Calculated properties

- EuSc4S5 (R-3m): PET-OMat, by thermodynamic integration melting point by a universal potential 1944 K, heat of fusion by a universal potential 338 kJ/mol, change of volume on melting by a universal potential 22.2 %